compound  space group  method  number of electrons in occupied 3p states per Cl atom  occupied Cl 3p band center relative to the Fermi level [eV]
Sc$_6$Cs$_4$CCl$_{13}$  I4$_1$/amd  r2SCAN+rVV10  5.6  -6.04